Computed values

According to LDA (VWN), Ba2SrIn (P4mm, No. 99) has a density of states within about 0.2 eV of the Fermi level of 1.211 states/eV per atom and a mean Fermi velocity of 2.614 10⁵ m/s.

At the r2SCAN+rVV10 shifted to the HSE06 gap level, Na2Al2Sb3 (P21/c) shows a calculated onset above band gap of 0.21 eV, an onset of direct absorption at 10 per μm of 2.32 eV, a direct absorption at 589 nm of 4.8 per μm and an efficiency of an ideal solar cell 0.5 μm thick by direct absorption of 26.7 %.

According to r2SCAN+rVV10, the (051) surface of Cu2MgIn2S5 (C2221) has a surface energy of 0.7 J/m².

At the HSE06 hybrid DFT level, TiPtSi (F-43m, No. 216) shows a calculated band gap of 1.7 eV.

At the r2SCAN meta-GGA level, InClF2 (P42/mnm, No. 136) shows a field gradient Vzz (In) of 0.91 ×10²¹ V/m², a field gradient's asymmetry (In) of 0.78, a quadrupole coupling size (In) of 17.0 MHz, a highest NQR line (In) of 2.69 MHz, a field gradient Vzz (Cl) of -13.2 ×10²¹ V/m² and a field gradient's asymmetry (Cl) of 0.60.

At the DFT (PBEsol) level, CoIr2Zn (P4mm, No. 99) shows a calculated band gap of 0.0 eV.

According to r2SCAN meta-GGA, MnAuSn2 (P-3m1, No. 164) has a field gradient Vzz (Mn) of -3.75 ×10²¹ V/m², a field gradient's asymmetry (Mn) of 0.00, a quadrupole coupling size (Mn) of 29.9 MHz, a highest NQR line (Mn) of 8.98 MHz, a field gradient Vzz (Sn) of 9.00 ×10²¹ V/m² and a field gradient's asymmetry (Sn) of 0.00.

According to r2SCAN meta-GGA, Sr2Rh4InAs3 (P-4m2, No. 115) has a width of hyperbolic range of 0.00 eV and a mean interband ε2 from 800 to 2500 nm of 36.

According to r2SCAN+rVV10, LiCeBrCl4 (C2/m, No. 12) has a nearest neighbours (Li–Cl) of 2.34 Å, a nearest neighbours (Ce–Cl) of 2.63 Å and a nearest neighbours (Ce–Br) of 2.76 Å.

According to r2SCAN+rVV10, KGdMgSe3 (Cmcm) has an energy above hull of 67 meV/atom, a cohesive energy of 4.30 eV/atom and a density of 4.45 g/cm³.

According to r2SCAN + spin-orbit coupling, hole transport in BaTe2O6 (Cmcm, No. 63) has a highest power factor over relaxation time (300 K) of 13 ×10¹⁰ W/(m K² s), a highest power factor over relaxation time (600 K) of 28 ×10¹⁰ W/(m K² s) and a highest power factor over relaxation time (900 K) of 35 ×10¹⁰ W/(m K² s).

At the r2SCAN meta-GGA level, Mg3RuO5 (Cc, No. 9) shows a density of 4.60 g/cm³ and a cohesive energy of 5.13 eV/atom.